According to SevenNet-0 (machine-learned potential), hcp Sc (P63/mmc) has a conventional cell volume (2 atoms) of 49.28 Å³ and a volume per atom of 24.64 Å³.
At the r2SCAN+rVV10 level, MgGa2Se4 (P2/m) shows a conventional cell volume (7 atoms) of 171.4 Å³.
According to r²SCAN, HfTiSi2S8 (I-4m2) has a conventional cell volume of 483.4 Å³ and a number of atoms in the cell of 24.
At the optB86b-vdW level, Pb4CdS3Se2 (I4mm) shows a conventional cell volume of 525.8 Å³ and a number of atoms in the cell of 20.
At the LDA level, B1 AlN shows a conventional cell volume (Z = 4) of 64.87 Å³.
According to r²SCAN, Na5Pd2Tl5 (R-3m) has a conventional cell volume (hexagonal axes, 36 atoms) of 859.3 Å³.
At the LDA level, pyrite-type GeO2 shows a conventional cell volume of 102.3 Å³, a number of atoms in the cell of 12 and a volume per atom of 8.527 Å³.
According to GGA-PBEsol, Cu3Sn (P63/mmc) has a conventional cell volume of 111.2 Å³ and a number of formula units Z of 2.
At the GGA-PBEsol level, chalcopyrite ZnSiAs2 shows a conventional cell volume of 340.6 Å³, a number of atoms in the cell of 16 and a volume per atom of 21.29 Å³.
At the r²SCAN level, Ti5Sn2 (C2/m) shows a conventional cell volume of 255.5 Å³ and a number of formula units Z of 2.
According to r²SCAN, Sc2Ni12P7 (P-6) has a conventional cell volume of 246.3 Å³ and a number of formula units Z of 1.
At the r²SCAN level, MgBe2H6 (P21/c) shows a conventional cell volume (Z = 2) of 176.9 Å³.